{"compound": "orthorhombic Cd2BeO3", "space_group": "Cmc21, No. 36", "system": "point defect V_O, site 4a: 0 0.41 0.16", "method": "r2SCAN with HSE06 band edges", "remark": "further charges may be stable", "transition level above valence band (+2/+1) [eV]": 1.79, "transition level below conduction band (+2/+1) [eV]": 0.36, "transition level above valence band (+1/0) [eV]": 1.93, "transition level below conduction band (+1/0) [eV]": 0.22}
{"compound": "tetragonal LiBO2", "system": "point defect Gd_Li", "method": "HSE", "remark": "4f levels left out", "transition level above valence band (+2/0) [eV]": 6.36, "transition level below conduction band (+2/0) [eV]": 2.85, "transition level above valence band (0/-1) [eV]": 7.67, "transition level below conduction band (0/-1) [eV]": 1.54, "transition level above valence band (-1/-2) [eV]": 8.19, "transition level below conduction band (-1/-2) [eV]": 1.02}